Simulation summary

r2SCAN0 run on ordered Sc0.625In0.375N (R-3m) finished: unit cell volume (hexagonal axes, 48 atoms) = 559.7 Å³
DFT (r2SCAN) run on InP3O9 (Cc) finished: unit cell volume = 692.1 Å³, number of formula units Z = 4
DFT (r2SCAN) run on Y5Pd4Si6 (Immm) finished: unit cell volume (Z = 2) = 564.3 Å³
PET-OMat-S (machine-learned potential) run on LuInW2O8 (P-3m1) finished: unit cell volume (Z = 1) = 238.1 Å³, volume per atom = 19.85 Å³
DFT-PBEsol run on KLiI2 (P4/mmm) finished: unit cell volume = 143.3 Å³, number of atoms in the cell = 4
DFT (r2SCAN) run on Zr3PtB3 (Cmcm) finished: unit cell volume (Z = 4) = 378.8 Å³
r2SCAN+D3(BJ) run on NaLi2N9 (C2/m) finished: unit cell volume (24 atoms) = 277.0 Å³
DFT (r2SCAN) run on NdNiSb2 (P4/nmm) finished: unit cell volume = 191.0 Å³, number of atoms in the cell = 8
DFT (LDA) run on Al3InGa2N6 (P1) finished: unit cell volume = 135.1 Å³, number of atoms in the cell = 12
DFT-PBEsol run on ZrVW (Imma) finished: unit cell volume (12 atoms) = 204.4 Å³
hybrid DFT (HSE06) run on PdNi2Ga (P4/mmm) (remark: doubtful: it relaxed to a cell whose proportions differ from the given one's by over 8%) finished: unit cell volume = 51.72 Å³, number of formula units Z = 1
r2SCAN+rVV10 run on Ba2HfS4 (I4/mmm) finished: unit cell volume (Z = 2) = 381.6 Å³